Simulation summary

formula  symmetry  case  theory  result
ScGaGeTe  P2/m  1 + 1 superlattice  GAM  density of electronic states g(E) within roughly 0.4 eV on either side of the Fermi level 0.458 states/eV per atom
tetragonal Al7N5P2  I-4m2, tetragonal  -  DFT-PBEsol  density of electronic states g(E) within roughly 0.4 eV on either side of the Fermi level 0.098 states/eV per atom
ZrTi3Co2Ni2Ge4  Pm  at 3 GPa  SOGGA11  density of electronic states g(E) within roughly 0.4 eV on either side of the Fermi level 0.744 states/eV per atom
tetragonal Ba3Ni2O6  I4/mmm, tetragonal  -2.4% biaxial strain in the (100) plane  DFT-r2SCAN  density of electronic states g(E) within roughly 0.4 eV on either side of the Fermi level 0.498 states/eV per atom; spin polarisation near the Fermi level 30.82 %; highest spin moment of any atom 0.947 μB; mean in-plane stress σ_∥ (positive = tensile) -4.082 GPa